Calculated properties

compound & space group & method & result \\
\hline
PtBiS & P2$_{1}$3 & r²SCAN & conventional cell volume 256.6 Å³; number of formula units Z 4; volume per atom 21.38 Å³ \\
LuBi$_{3}$O$_{6}$ & P2$_{1}$/c & r²SCAN & unit cell volume 306.6 Å³; number of atoms in the cell 20 \\
Heusler TiFe2Sn & Fm-3m & BEEF-vdW & unit cell volume 221.2 Å³; number of atoms in the cell 16 \\
NaMnIn$_{2}$Cl$_{5}$ & Cmc2$_{1}$ & r2SCAN+U+rVV10 & unit cell volume (36 atoms) 935.3 Å³; volume per atom 25.98 Å³ \\
PtNi2Al3 & P4/mmm & r²SCAN & cell volume V (Z = 1) 75.81 Å³ \\
SnGeO4 & Pmn21 & PBEsol & cell volume V 129.5 Å³; number of formula units Z 2 \\
PtCuAl$_{3}$ & P3m1 & PBE & unit-cell volume (Z = 1) 79.23 Å³ \\
MgAg2SiSe4 & I-42m & HSE06 & unit-cell volume 372.1 Å³; number of atoms in the cell 16 \\
AlAs & - & revPBE+D3(BJ) & unit cell volume (Z = 4) 179.2 Å³ \\
ZnO & P4$_{2}$/mnm & vdW-DF-cx & unit cell volume 101.0 Å³; number of formula units Z 4 \\
rocksalt ScAs & Fm$\bar{3}$m & PBEsol & volume of the unit cell (Z = 4) 158.9 Å³ \\
Al2BN3 & P63mc & PBEsol & volume of the unit cell (12 atoms) 107.9 Å³ \\
Hf4ZrTiN4 & P2/m & HSE06 & unit cell volume 134.9 Å³; number of formula units Z 1 \\
Cd$_{2}$HgSTe$_{2}$ & Imm2 & rev-vdW-DF2 & volume of the unit cell 393.2 Å³; number of formula units Z 2 \\
Cs$_{2}$Cr$_{3}$SnO$_{12}$ & R32 & r²SCAN & cell volume (hexagonal axes, 54 atoms) 908.8 Å³ \\
anhydrite (CaSO$_{4}$) & - & r²SCAN & unit cell volume 304.5 Å³; number of atoms in the cell 24; volume per atom 12.69 Å³ \\
CdB2O4 & I4/m & r²SCAN & conventional cell volume 142.5 Å³; number of atoms in the cell 14; volume per atom 10.18 Å³ \\
GaSc$_{3}$InN$_{5}$ & Imm2 & r²SCAN & unit cell volume 225.3 Å³; number of formula units Z 2; volume per atom 11.27 Å³ \\
RbClO$_{3}$ & R3m & MS2 & volume of the unit cell (hexagonal axes, 15 atoms) 263.9 Å³ \\
TiSnO$_{4}$ & Cmmm & r2SCAN+U & unit-cell volume 135.2 Å³; number of formula units Z 2 \\
CuAuTa$_{2}$Se$_{5}$ & C2/m & r2SCAN+rVV10 & unit cell volume 3122 Å³; number of atoms in the cell 144; volume per atom 21.68 Å³ \\
TiIrSi & Pnma & mBEEF & cell volume 169.9 Å³; number of atoms in the cell 12 \\
Ti$_{7}$Sn$_{3}$O$_{20}$ & Cmmm & r²SCAN & unit cell volume 654.6 Å³; number of formula units Z 2; volume per atom 10.91 Å³ \\
Fe$_{4}$P & P$\bar{4}$3m & PBE & unit-cell volume (Z = 1) 68.98 Å³; volume per atom 13.80 Å³ \\